Simulation summary

orthorhombic SmNiGe [Pnma, #62]; r2SCAN; imaginary part of the interband dielectric function at 3 eV: 13; imaginary part of the interband dielectric function at 5 eV: 9.9